Simulation summary

Q: What does LDA (VWN) give for the Zr-Co-Ga compound ZrCoGa5 in #123?
A: The density of states within about 0.2 eV of the Fermi energy is 0.382 states/eV per atom.

Q: What does r²SCAN+rVV10 give for the (110) surface of yttrium gold telluride Y5AuTe4 in #87?
A: The vacuum work function is 3.29 eV.